Calculated properties

Calculations on the 99Ru Mössbauer spectrum of MnRu5Si4 [P4/mmm] with r2SCAN yield a mean IS (vs. metallic Ru) of -0.39 mm/s.